Calculated properties

- As2Te2Se (R-3m, rhombohedral): r2SCAN+rVV10 average on-site harmonic force constant for arsenic 70 N/m, average on-site harmonic force constant for tellurium 82 N/m, average on-site harmonic force constant for selenium 65 N/m
- YSiBO5 (P31, trigonal): r2SCAN average on-site harmonic force constant for yttrium 188 N/m, average on-site harmonic force constant for silicon 766 N/m, average on-site harmonic force constant for boron 512 N/m, average on-site harmonic force constant for oxygen 355 N/m
- Sc4GeTe3 (Cmmm, orthorhombic): r2SCAN average on-site harmonic force constant for scandium 87 N/m, average on-site harmonic force constant for germanium 138 N/m, average on-site harmonic force constant for tellurium 105 N/m
- L12 HfAl3 (Pm-3m): r2SCAN average on-site harmonic force constant for hafnium 186 N/m, average on-site harmonic force constant for aluminum 115 N/m
- AgNiF3 (Cmcm, orthorhombic): r2SCAN+U average on-site harmonic force constant for silver 57 N/m, average on-site harmonic force constant for nickel 233 N/m, average on-site harmonic force constant for fluorine 101 N/m
- Sr2ErMoO6 (P21/c, monoclinic): r2SCAN+U average on-site harmonic force constant for strontium 102 N/m, average on-site harmonic force constant for erbium 274 N/m, average on-site harmonic force constant for molybdenum 486 N/m, average on-site harmonic force constant for oxygen 170 N/m
- MgHgZn2Se4 (I-42m, tetragonal): r2SCAN+rVV10 average on-site harmonic force constant for magnesium 104 N/m, average on-site harmonic force constant for mercury 76 N/m, average on-site harmonic force constant for zinc 94 N/m, average on-site harmonic force constant for selenium 127 N/m
- Cs4CaNi3F12 (R-3m): r2SCAN+U average on-site harmonic force constant for cesium 44 N/m, average on-site harmonic force constant for calcium 149 N/m, average on-site harmonic force constant for nickel 231 N/m, average on-site harmonic force constant for fluorine 87 N/m
- La3BeInS7 (P63, hexagonal): r2SCAN average on-site harmonic force constant for lanthanum 108 N/m, average on-site harmonic force constant for beryllium 107 N/m, average on-site harmonic force constant for indium 144 N/m, average on-site harmonic force constant for sulfur 101 N/m
- Cs3NaMo2O8 (P-3m1, trigonal): r2SCAN average on-site harmonic force constant for cesium 39 N/m, average on-site harmonic force constant for sodium 28 N/m, average on-site harmonic force constant for molybdenum 978 N/m, average on-site harmonic force constant for oxygen 237 N/m
- Cu3VTe3Se (R3m): r2SCAN average on-site harmonic force constant for copper 87 N/m, average on-site harmonic force constant for vanadium 238 N/m, average on-site harmonic force constant for tellurium 139 N/m, average on-site harmonic force constant for selenium 148 N/m
- LaAg2O4 (C2/c, monoclinic): r2SCAN average on-site harmonic force constant for silver 283 N/m, average on-site harmonic force constant for lanthanum 151 N/m, average on-site harmonic force constant for oxygen 149 N/m